## monoclinic IrCdSr2O6 in P21/c
r²SCAN results
Curie Weiss temperature: -101 K

## Fddd TiGe2(010) on Pm-3m Cu3Au(100)
r2SCAN+rVV10 results
work of separation: 2.63 J/m²
shortest distance across: 2.29 Å
contact potential: 0.18 eV

## orthorhombic GaPtIrSc in Pmmm
r²SCAN results
formation energy: -0.9 eV/atom

## orthorhombic FeZnMg14O16 in Pmmm
r2SCAN+U results
elastic constant (C11): 311 GPa
elastic constant (C12): 102 GPa
elastic constant (C13): 103 GPa
elastic constant (C22): 302 GPa
elastic constant (C23): 99.0 GPa
elastic constant (C33): 300 GPa

## cubic BAs in F-43m, migration of the Ge interstitial, zinc-blende, q=+2
HSE06 results
remark: In r2SCAN a form with the displaced host atom further from the guest, or the host further rearranged, lies up to 0.7 eV below the lowest compact form
migration barrier (in all three dimensions): 1.85 eV

## tetragonal AuCsO in I4/mmm
r2SCAN+rVV10 results
quadrupole coupling size (O): 7.40 MHz
highest NQR line (O): 2.19 MHz

## orthorhombic perovskite HfCaO3, gap: G0W0, wavelength: 589, thickness: 500
an independent-particle absorption spectrum (r2SCAN, shifted to G0W0's gap) results
computed height of the onset of absorption above the band gap: 0.12 eV
refractive index at 589 nm: 1.93
birefringence at 589 nm: 0.015

## orthorhombic Tl2KF7 in Cmmm
r²SCAN results
formation energy: -2.2 eV/atom

## NaAlTe2 in I4/mcm, (110) surface
r2SCAN+rVV10 results
surface ionization energy: 4.1 eV

## hexagonal Ga9Tl3O2S13 in P-6
r²SCAN results
electron mass (in the ab plane): 4.4 m_e
electron mass (along c): 0.46 m_e

## Zr4CNS2 in P-3m1
r²SCAN results
states at the Fermi level per eV per atom of its element (Zr 4d): 0.63
states at the Fermi level per eV per atom of its element (C 2p): 0.058
states at the Fermi level per eV per atom of its element (N 2p): 0.067
states at the Fermi level per eV per atom of its element (S 3p): 0.073

## Rb2ZrI6 in Fm-3m
PET-MAD-S 1.6 (machine-learned potential) results
bulk modulus: 11 GPa

## BaLaSc2O6 in Fm-3m
PBEsol results
remark: without LO-TO splitting
highest zone-center phonon: 756 cm-1

## trigonal ThLi2Br6 in P-31m
r2SCAN+rVV10 results
mean Bader charge (Li): 0.91 e
mean Bader charge (Th): 2.45 e
mean Bader charge (Br): -0.71 e

## orthorhombic Pd2B in Pnnm, Cd substitutional on Pd, 1 in 16
HSE06 results
density of states within about 0.4 eV of the Fermi level: 0.196 states/eV per atom

## Os2RbO6 beta-pyrochlore
r²SCAN results
bulk over shear modulus: 1.61
longitudinal sound speed: 5.88 km/s
transverse sound speed: 3.43 km/s
mean sound speed: 3.81 km/s
Debye temperature: 466 K
minimum lattice thermal conductivity: 1.2 W/(m K)
measured: Debye temperature 186 K (β-pyrochlore)